Simulation summary

| Compound | Symmetry | Functional | Calculated energy band gap [eV] |
|---|---|---|---|
| monoclinic C8H12O2 | P2_1/c | HSE06 | 5.9 |